Within PBEsol, rock-salt SnTe is found to have a unit-cell volume (Z = 4) of 247.2 Å³.

Within r²SCAN, Mg₄ScO₄N (space group I4/m, #87) is found to have a unit-cell volume of 198.0 Å³, a number of atoms in the cell of 20 and a volume per atom of 9.900 Å³.

LaSi₂ (space group I4/mmm, #139) was studied in PET-OMat-S (machine-learned potential), where its unit-cell volume equals 153.4 Å³ and its number of atoms in the cell equals 6.

ScCu₂Ga₄ (space group R3̄m, #166) was studied in HSE06, where its unit-cell volume (hexagonal axes) equals 337.7 Å³, its number of atoms in the cell equals 21 and its volume per atom equals 16.08 Å³.

MgV3N (space group Pm-3m) was studied in r²SCAN+SOC, where its unit-cell volume (Z = 1) equals 63.05 Å³.

Within HSE06+D3, CsDyZnTe₃ (space group Cmcm, #63) is found to have a unit-cell volume (Z = 4) of 804.5 Å³.

NbSi2 (space group P6/mmm) was studied in PBE+rVV10L, where its unit-cell volume (3 atoms) equals 44.64 Å³.

Within SG4, LiNbO3-type MgTiO3 (space group R3c) is found to have a unit-cell volume (hexagonal axes) of 304.4 Å³ and a number of formula units Z of 6.

HfAg (space group P4/nmm, #129) was studied in HSEsol, where its unit-cell volume (4 atoms) equals 75.96 Å³ and its volume per atom equals 18.99 Å³.

Ba₄Fe₃ZrO₁₂ (space group P4/mmm, #123) was studied in r²SCAN, where its unit-cell volume (20 atoms) equals 258.6 Å³ and its volume per atom equals 12.93 Å³.

FeTi(BO₃)₂ (space group R3̄, #148) was studied in r²SCAN+U, where its unit-cell volume (hexagonal axes) equals 278.4 Å³ and its number of formula units Z equals 3.

Al₈C₃N₄ (space group R3̄m, #166) was studied in r²SCAN, where its unit-cell volume (hexagonal axes, Z = 3) equals 495.0 Å³.

C9H7As3 (space group P-1) was studied in r²SCAN+D3(BJ), where its unit-cell volume equals 523.8 Å³, its number of formula units Z equals 2 and its volume per atom equals 13.78 Å³.

In₇N₂P₄As (space group R3m, #160) was studied in r²SCAN, where its unit-cell volume (hexagonal axes) equals 968.0 Å³ and its number of atoms in the cell equals 42.

Cr₃RuAs₄ (space group P2/m, #10) was studied in PBE, where its unit-cell volume equals 132.7 Å³ and its number of formula units Z equals 1.

Within r²SCAN+rVV10, rock-salt GeSe (space group Fm3̄m, #225) is found to have a unit-cell volume (Z = 4) of 175.5 Å³ and a volume per atom of 21.93 Å³.